Formula; Symmetry; Functional; Result
CoPd; C2/m; PBE; "volume of the unit cell 106.7 Å³; number of formula units Z 4; volume per atom 13.34 Å³"
Sr₂CrSnO₆; P4/mmm, No. 123; r2SCAN+U; "volume of the unit cell 123.3 Å³; number of formula units Z 1"